First-principles data

DFT-PBEsol predicts that stannite Cu2HgGeTe4 (space group I-42m) has a lowest zone-center optical phonon frequency (negative if imaginary) of 35.02 cm⁻¹, a mean coefficient of linear thermal expansion at T = 300 K of 7.796 10⁻⁶/K, a thermodynamic Grüneisen parameter γ<sub>th</sub> at 300 K of 0.895, a heat capacity at 300 K under constant pressure of 194.08 J/(mol K) and a S at 298.15 K of 348.24 J/(mol K).
PBEsol+DMFT predicts that TiAl<sub>8</sub> (space group I4/mmm) has a linear specific heat coefficient γ of 13.986 mJ/(mol K²).
r2SCAN+rVV10 predicts that a-HfBaSiLaO<sub>x</sub>N<sub>y</sub> (Hf:Ba:Si:La = 50:24:18:8, O:N = 58:42) (remark: a learned potential made the glass) has a S<sub>vib</sub>(300 K) of 2.69 k_B per atom and a ZPE of 68.0 meV atom⁻¹.
DFT (r2SCAN) predicts that Hf<sub>6</sub>AlSn (space group P4/mmm) has an energy above the ground-state hull of 38 meV atom⁻¹, a cohesive energy of 5.88 eV atom⁻¹, a density of states at the Fermi energy of 0.75 per eV per atom, a bare linear specific-heat coefficient γ<sub>b</sub> of 14.24 mJ/(mol K²), a density of 12.12 g/cc and a formation enthalpy with spin-orbit coupling of -0.248 eV atom⁻¹.
DFT (r2SCAN) predicts that Ba<sub>2</sub>InO<sub>3</sub>F (space group P4/nmm) has a C<sub>V</sub> at 50 K of 49.0 J/(mol K), a C<sub>V</sub> at 100 K of 96.6 J/(mol K), a C<sub>V</sub> at 200 K of 137.9 J/(mol K), a C<sub>V</sub> at 298 K of 154.0 J/(mol K), a C<sub>V</sub> at 600 K of 168.7 J/(mol K) and a C<sub>V</sub> at 1000 K of 172.2 J/(mol K).
DFT (r2SCAN) predicts that RuBe<sub>2</sub> (space group P6<sub>3</sub>/mmc) has an energy above the ground-state hull of 91 meV atom⁻¹, a cohesive energy of 4.97 eV atom⁻¹, a density of states at the Fermi energy of 0.61 per eV per atom, a bare linear specific-heat coefficient γ<sub>b</sub> of 4.29 mJ/(mol K²) and a density of 6.97 g/cc.
r2SCAN+rVV10 predicts that Ge<sub>2</sub>Sb<sub>2</sub>Se<sub>5</sub> (space group P-3m1) has a vibrational entropy at 50 K of 65.7 J/(mol K), a vibrational entropy at 100 K of 165.6 J/(mol K), a vibrational entropy at 200 K of 301.5 J/(mol K), a vibrational entropy at 298 K of 387.0 J/(mol K), a vibrational entropy at 600 K of 541.8 J/(mol K) and a vibrational entropy at 1000 K of 655.2 J/(mol K).
r2SCAN+U gives Cr<sub>2</sub>TiO<sub>4</sub> (space group I4<sub>1</sub>/amd) a C<sub>V</sub> at 50 K of 21.7 J/(mol K), a C<sub>V</sub> at 100 K of 56.7 J/(mol K), a C<sub>V</sub> at 200 K of 106.4 J/(mol K), a C<sub>V</sub> at 298 K of 133.0 J/(mol K), a C<sub>V</sub> at 600 K of 161.7 J/(mol K) and a C<sub>V</sub> at 1000 K of 169.4 J/(mol K).
DFT (r2SCAN) gives CaNiNb2N4 (space group Cmcm) an energy above the ground-state hull of 53 meV atom⁻¹, a cohesive energy of 5.88 eV atom⁻¹, a density of states at the Fermi energy of 0.31 per eV per atom, a bare linear specific-heat coefficient γ<sub>b</sub> of 5.84 mJ/(mol K²) and a density of 6.35 g/cc.
PBEsol+DMFT predicts that Nb2CN (space group Imm2) has a linear specific heat coefficient γ of 5.544 mJ/(mol K²).
r2SCAN+rVV10 predicts that CsAl(NH<sub>2</sub>)<sub>4</sub> (space group P4/n) has a C<sub>V</sub> at 50 K of 46 J/(mol K), a C<sub>V</sub> at 100 K of 83 J/(mol K), a C<sub>V</sub> at 200 K of 139 J/(mol K), a C<sub>V</sub> at 298 K of 179 J/(mol K), a C<sub>V</sub> at 600 K of 238 J/(mol K) and a C<sub>V</sub> at 1000 K of 273 J/(mol K).
DFT (r2SCAN) predicts that Ru4Si3 (space group Pnma) has a vibrational entropy at 50 K of 9.8 J/(mol K), a vibrational entropy at 100 K of 44.1 J/(mol K), a vibrational entropy at 200 K of 119.7 J/(mol K), a vibrational entropy at 298 K of 177.8 J/(mol K), a vibrational entropy at 600 K of 291.9 J/(mol K) and a vibrational entropy at 1000 K of 379.4 J/(mol K).
PBEsol+DMFT predicts that Hf<sub>2</sub>TaV<sub>3</sub>N<sub>6</sub> (space group R32) has a linear specific heat coefficient γ of 13.74 mJ/(mol K²).
DFT (r2SCAN) predicts that Fe<sub>2</sub>Pd<sub>8</sub>In (space group C2/m) has an energy above the ground-state hull of 21 meV atom⁻¹, a cohesive energy of 4.31 eV atom⁻¹, a density of states at the Fermi energy of 0.53 per eV per atom, a bare linear specific-heat coefficient γ<sub>b</sub> of 13.8 mJ/(mol K²) and a density of 10.87 g/cc.
PBEsol+DMFT gives Pt<sub>4</sub>Pd<sub>6</sub>LiCu (space group I4/mmm) a linear specific heat coefficient γ of 38.62 mJ/(mol K²).
PBEsol+DMFT gives a (100) slab of Co<sub>2</sub>Pd<sub>2</sub>Ni<sub>5</sub> (thickness t ≈ 10 Å (ordered-cell indices), Pt substitution at the outermost Co sites) a linear specific heat coefficient γ of 200.79 mJ/(mol K²).
r2SCAN+rVV10 gives Ba<sub>4</sub>AuGa (space group P4/mmm) an energy above the ground-state hull of 15 meV atom⁻¹, a cohesive energy of 3.05 eV atom⁻¹, a density of states at the Fermi energy of 0.73 per eV per atom, a bare linear specific-heat coefficient γ<sub>b</sub> of 10.38 mJ/(mol K²), a density of 5.37 g/cc and a formation enthalpy with spin-orbit coupling of -0.420 eV atom⁻¹.
DFT (r2SCAN) predicts that Zr<sub>4</sub>AlSi (space group I422) has an energy above the ground-state hull of 17 meV atom⁻¹, a cohesive energy of 5.77 eV atom⁻¹, a density of states at the Fermi energy of 0.75 per eV per atom, a bare linear specific-heat coefficient γ<sub>b</sub> of 10.68 mJ/(mol K²) and a density of 5.76 g/cc.
DFT (r2SCAN) predicts that CsCl-type RuSi has a volume V at T = 300 K of 12.48 Å3/atom, a density at 300 K of 8.59 g/cc, a static bulk modulus of 280 GPa, a volumetric elastic modulus at 0 K of 274 GPa, a volumetric elastic modulus at 300 K of 269 GPa and a heat capacity C<sub>p</sub> at 300 K of 45.0 J/(mol K). Experiment gives it a density of 8.5 g/cm³ (β, B2).
DFT (r2SCAN) predicts that InPO<sub>4</sub> (space group Pnma) has a vibrational entropy at 50 K of 7.2 J/(mol K), a vibrational entropy at 100 K of 27.0 J/(mol K), a vibrational entropy at 200 K of 67.8 J/(mol K), a vibrational entropy at 298 K of 103.2 J/(mol K), a vibrational entropy at 600 K of 184.2 J/(mol K) and a vibrational entropy at 1000 K of 253.8 J/(mol K).
DFT (r2SCAN) gives ScCo4Al8 (space group I4/mmm) an energy above the ground-state hull of 57 meV atom⁻¹, a cohesive energy of 4.43 eV atom⁻¹, a density of states at the Fermi energy of 0.54 per eV per atom, a bare linear specific-heat coefficient γ<sub>b</sub> of 16.5 mJ/(mol K²) and a density of 4.64 g/cc.
DFT (r2SCAN) gives YRh<sub>2</sub>Al<sub>3</sub> (space group P6/mmm) an energy above the ground-state hull of 57 meV atom⁻¹, a cohesive energy of 5.23 eV atom⁻¹, a density of states at the Fermi energy of 0.57 per eV per atom, a bare linear specific-heat coefficient γ<sub>b</sub> of 8.04 mJ/(mol K²) and a density of 6.13 g/cc.
PBEsol+DMFT predicts that 1T-NbSe2 (space group P-3m1) (+2.4% uniaxial strain along [1-100], other dimensions held) has a linear specific heat coefficient γ of 5.373 mJ/(mol K²). In experiments on unstrained NbSe2 (2H, P63/mmc), the Sommerfeld coefficient is 18.51 mJ/(mol K²).
PBEsol+DMFT gives KCaNb<sub>2</sub>O<sub>6</sub> (space group Cmmm) a linear specific heat coefficient γ of 6.28 mJ/(mol K²).
DFT (r2SCAN) predicts that YbIrSi (space group Pnma) has an energy above the ground-state hull of 0.0 meV atom⁻¹, a cohesive energy of 5.62 eV atom⁻¹, a density of states at the Fermi energy of 1.54 per eV per atom, a bare linear specific-heat coefficient γ<sub>b</sub> of 10.89 mJ/(mol K²), a density of 12.48 g/cc and a formation enthalpy with spin-orbit coupling of -1.041 eV atom⁻¹.
r2SCAN+rVV10 predicts that Ni<sub>2</sub>WSe<sub>4</sub> (space group I-42m) has a C<sub>V</sub> at 50 K of 60.9 J/(mol K), a C<sub>V</sub> at 100 K of 111.3 J/(mol K), a C<sub>V</sub> at 200 K of 151.9 J/(mol K), a C<sub>V</sub> at 298 K of 163.8 J/(mol K), a C<sub>V</sub> at 600 K of 171.5 J/(mol K) and a C<sub>V</sub> at 1000 K of 173.6 J/(mol K).
r2SCAN+rVV10 gives amorphous Si50Mg40Li10 oxide (remark: a learned potential made the glass) a S<sub>vib</sub>(300 K) of 1.80 k_B per atom and a ZPE of 91.7 meV atom⁻¹.
PBEsol+DMFT predicts that BaRh<sub>2</sub>Zn (space group C2/m) has a linear specific heat coefficient γ of 6.556 mJ/(mol K²).
DFT (r2SCAN) predicts that Sc<sub>2</sub>MgGa<sub>2</sub> (space group P4/mbm) has an energy above the ground-state hull of 0.0 meV atom⁻¹, a cohesive energy of 3.66 eV atom⁻¹, a density of states at the Fermi energy of 0.63 per eV per atom, a bare linear specific-heat coefficient γ<sub>b</sub> of 7.45 mJ/(mol K²) and a density of 4.24 g/cc.
DFT (r2SCAN) predicts that PaPtCu (space group P6<sub>3</sub>/mmc) has an energy above the ground-state hull of 2 meV atom⁻¹, a cohesive energy of 5.98 eV atom⁻¹, a density of states at the Fermi energy of 0.62 per eV per atom, a bare linear specific-heat coefficient γ<sub>b</sub> of 4.41 mJ/(mol K²), a density of 14.89 g/cc and a formation enthalpy with spin-orbit coupling of -0.689 eV atom⁻¹.
DFT (r2SCAN) gives LaAgAl<sub>3</sub> (space group I-4m2) an energy above the ground-state hull of 22 meV atom⁻¹, a cohesive energy of 3.96 eV atom⁻¹, a density of states at the Fermi energy of 0.28 per eV per atom, a bare linear specific-heat coefficient γ<sub>b</sub> of 3.30 mJ/(mol K²) and a density of 5.15 g/cc.
r2SCAN+rVV10 predicts that MgCd<sub>4</sub>S<sub>5</sub> (space group I-4) has a C<sub>V</sub> at 50 K of 79 J/(mol K), a C<sub>V</sub> at 100 K of 141 J/(mol K), a C<sub>V</sub> at 200 K of 207 J/(mol K), a C<sub>V</sub> at 298 K of 228 J/(mol K), a C<sub>V</sub> at 600 K of 244 J/(mol K) and a C<sub>V</sub> at 1000 K of 247 J/(mol K).